First-principles data

Y$_2$CoRu$_3$ (R-3m) / r2SCAN+DMFT at 600 K with a fixed double counting / spectral weight on magnetic ions normalised to the total at the poorer edge of the DMFT energy gap, assigned 0 if there is no gap or a broad band sets it: 0.00 % / electronic heat capacity coefficient by DMFT: 17.34 mJ/(mol K²)